Simulation summary

rock-salt RbH in Fm-3m was studied in PBE (remark: doubtful), where its average linear thermal expansion coefficient at 300 K equals 42.36 10⁻⁶/K, its overall Grueneisen parameter (T = 300 K) equals 1.220, its heat capacity Cp at 300 K equals 41.72 J/(mol K) and its S at 298.15 K equals 64.60 J/(mol K).
Within PBEsol, quasi-harmonic to first order, at constant pressure, with the electrons' part, if any, tetragonal Tb2Pd2In in P4/mbm is found to have a molar heat capacity Cp at 300 K using the PBEsol functional of 127.0 J/(mol K).